Simulation summary

| Compound | Symmetry | System | Method | Remark | Result |
|---|---|---|---|---|---|
| 1T-TiS$_2$ | - | O$_{S}$ center, in the growth that favours it most | r²SCAN+rVV10 with HSE06 band edges | - | charge-state 0 formation energy (E$_F$ at the VB maximum) 0.46 eV |
| C$_{16}$H$_{14}$K$_2$N$_6$O$_5$ | C2 | CB electrons | r²SCAN + spin-orbit coupling | The electrons are so heavy that they may hop rather than move in bands, which the calculation assumes | Seebeck coefficient S at T = 600 K and doping concentration 1e+18 cm⁻³ -676 μV/K; Seebeck coefficient S at T = 600 K and doping concentration 1e+19 cm⁻³ -477 μV/K; Seebeck coefficient S at T = 600 K and doping concentration 1e+20 cm⁻³ -279 μV/K; Seebeck coefficient S at T = 600 K and doping concentration 1e+21 cm⁻³ -82 μV/K |